Simulation summary

BaPt2Ga2 in I4/mmm was studied in SevenNet-0 (machine-learned potential), where its conventional cell volume (10 atoms) equals 215.7 Å³ and its volume per atom equals 21.57 Å³. orthorhombic InAlPAs in Pmn2$_{1}$ was studied in MACE-MPA-0 (machine-learned potential), where its cell volume equals 198.4 Å³, its number of atoms in the cell equals 8 and its volume per atom equals 24.80 Å³. IrRhGe4 in P4/mmm was studied in MS-B86bl, where its unit cell volume (6 atoms) equals 102.9 Å³. Within DFT-r2SCAN, tetragonal yttrium nickel rhodium antimonide Y$_{2}$NiRhSb$_{2}$ in I$\bar{4}$2d is found to have a unit-cell volume (Z = 4) of 532.8 Å³ and a volume per atom of 22.20 Å³.